Compound & Method & Remark & Hole barrier [eV] \\
\hline
rhombohedral PdCoO2(01-15) on a sillenite bismuth silicon oxide (100) substrate & r2SCAN+rVV10 with HSE06 band edges & this method failed a lab check: a barrier's change between two metals on one substrate & 2.18 \\
hexagonal hafnium(0001) on a rhombohedral bismuth selenide (0001) substrate & r2SCAN+rVV10 with HSE06 band edges & this method failed a lab check: a barrier's change between two metals on one substrate & 0.61 \\
Zr0.6Si0.4O1.71N0.19 on top of gallium nitride & r2SCAN with hybrid band edges & a learned potential made the glass & 1.002 \\
amorphous Zn0.6Zr0.4O1.4 on 4H-SiC & r2SCAN with hybrid band edges & a learned potential made the glass & 1.892 \\
crystalline HfWN2 on amorphous ZrO2 with 2 O/nm² between them & r2SCAN with HSE06 band edges & a learned potential made the glass; doubtful & 4.089 \\
crystalline Cr3Mo/hafnium oxide gate stack, with 2 interfacial O atoms per nm² & r2SCAN with HSE06 band edges & a learned potential made the glass; doubtful & 3.846 \\
crystalline Pt3Au on amorphous Al2O3 with 2 O/nm² between them & r2SCAN with HSE06 band edges & a learned potential made the glass; doubtful & 2.717 \\
Ca3Ta/hafnium silicate gate stack & r2SCAN with HSE06 band edges & a learned potential made the glass; doubtful & 5.15 \\